With MACE-MPA-0 (machine-learned potential), we obtain for BiMnCuSe<sub>3</sub> in P2<sub>1</sub>/m (remark: not the ground state) a unit-cell volume of 278.7 Å³, a number of atoms in the cell of 12 and a volume per atom of 23.23 Å³. With SevenNet-l3i5+D3(BJ) (machine-learned potential), we obtain for AuAgCs<sub>6</sub>O<sub>2</sub> in P-6m2 a unit-cell volume of 371.8 Å³ and a number of atoms in the cell of 10. Calculations on CdO in P4<sub>2</sub>/mnm with r2SCAN yield a unit-cell volume of 135.8 Å³ and a number of atoms in the cell of 8. With PBEsol, we obtain for Cd4SeSPo2 in I-4 a unit-cell volume of 501.8 Å³, a number of formula units Z of 2 and a volume per atom of 31.36 Å³.